## MoAl5 (R-3c)
r²SCAN results
unit cell volume (hexagonal axes): 545.8 Å³
number of formula units Z: 6
volume per atom: 15.16 Å³

## PtPd4Zn5 (P4/mmm)
r²SCAN results
unit cell volume (Z = 1): 140.1 Å³

## Pr2Lu3Au4 (P63/mcm)
r²SCAN results
unit cell volume: 462.8 Å³
number of atoms in the cell: 18
volume per atom: 25.71 Å³

## Ge2TiSiN4O2 (P1)
GGA-PBEsol results
unit cell volume (Z = 1): 139.9 Å³

## Sr2Au3Ge (R-3m)
r²SCAN+rVV10 results
unit cell volume (hexagonal axes, 18 atoms): 400.0 Å³
volume per atom: 22.22 Å³

## trigonal AuPd2CoSn2 (P3m1)
HSE results
unit cell volume (Z = 1): 97.84 Å³
volume per atom: 16.31 Å³

## Hf2GeSi2 (P4/mbm)
OFR2 results
unit cell volume: 169.2 Å³
number of formula units Z: 2
volume per atom: 16.92 Å³

## rhombohedral PtNi4Si10 (R-3m)
SevenNet-0 (machine-learned potential) results
unit cell volume (hexagonal axes): 624.1 Å³
number of atoms in the cell: 45

## ZnHfP2 (R3m)
LAK results
unit cell volume (hexagonal axes, 12 atoms): 283.1 Å³
volume per atom: 23.59 Å³

## PtSi2As2 (C2)
r²SCAN+rVV10 results
unit cell volume: 362.6 Å³
number of formula units Z: 4

## cubic CaScPt2 (Fm-3m)
GGA-PBEsol results
unit cell volume: 295.5 Å³
number of formula units Z: 4

## hexagonal LaAu3 (P63/mmc)
GGA-PBEsol results
unit cell volume: 172.9 Å³
number of atoms in the cell: 8

## monoclinic KB3O5 (P21/c)
MACE-MPA-0 (a learned potential that was trained on PBE), at its own relaxed structure and not DFT's results
unit cell volume (108 atoms): 1374 Å³

## hexagonal RbSrCO3F (P-6m2)
GGA-PBEsol results
unit cell volume: 115.1 Å³
number of formula units Z: 1

## tetragonal Ba2CaWO6 (I4/m)
SevenNet-0 (machine-learned potential) results
unit cell volume: 309.7 Å³
number of formula units Z: 2
volume per atom: 15.49 Å³

## cubic LiAg3TiSe4 (P-43m)
r²SCAN results
unit cell volume: 230.5 Å³
number of atoms in the cell: 9

## tetragonal Al2PN (P4/mmm)
optB88-vdW results
unit cell volume: 50.71 Å³
number of formula units Z: 1

## cubic AlMn (Pm-3m)
MACE-MPA-0 (machine-learned potential) results
remark: not the ground state
unit cell volume (2 atoms): 26.20 Å³

## triclinic Li2MnSi4O10 (P-1)
r²SCAN results
unit cell volume (34 atoms): 400.2 Å³
volume per atom: 11.77 Å³

## tetragonal Sc4Rh3Cu (P4/mmm)
r²SCAN results
unit cell volume: 133.5 Å³
number of atoms in the cell: 8

## orthorhombic Ti2Pb (Cmcm)
optB88-vdW results
unit cell volume (Z = 4): 229.9 Å³

## MgAg2GeTe4 (I-42m)
r²SCAN results
unit cell volume: 512.1 Å³
number of atoms in the cell: 16
volume per atom: 32.01 Å³

## trigonal MoSnS2Se2 (P3m1)
rev-vdW-DF2 results
unit cell volume (6 atoms): 130.8 Å³

## Heusler VFe2Al
r²SCAN results
unit cell volume (16 atoms): 181.0 Å³

## monoclinic LuScTa2O8 (P2)
r²SCAN results
unit cell volume (12 atoms): 145.5 Å³

## monoclinic MnSeO3 (C2/m)
r²SCAN+U results
unit cell volume (Z = 4): 304.4 Å³

## rhombohedral GeCr2VS6 (R3)
MACE-MPA-0 (machine-learned potential) results
unit cell volume (hexagonal axes, Z = 3): 534.4 Å³

## ZrSi2 (Cmcm)
PET-OMAD-S (machine-learned potential) results
unit cell volume (12 atoms): 195.6 Å³

## tetragonal Hf2NbSb (P4/mmm)
r²SCAN results
unit cell volume (4 atoms): 82.23 Å³

## orthorhombic Fe4InAlB4 (Cmmm)
GGA-PBEsol results
remark: not the ground state
unit cell volume: 191.3 Å³
number of atoms in the cell: 20

## triclinic Ca7PtSn4Se16 (P-1)
HSEsol results
unit cell volume: 768.0 Å³
number of formula units Z: 1
volume per atom: 27.43 Å³

## tetragonal Ag2ZnGeTe4 (I-4)
HSE results
unit cell volume: 492.7 Å³
number of atoms in the cell: 16